Computed values

- Bi4GeTe6S in P-3m1: r2SCAN+rVV10 vibrational free energy at 50 K 15 meV/atom, vibrational free energy at 100 K 6 meV/atom, vibrational free energy at 200 K -26 meV/atom, vibrational free energy at 298 K -71 meV/atom, vibrational free energy at 600 K -252 meV/atom, vibrational free energy at 1000 K -552 meV/atom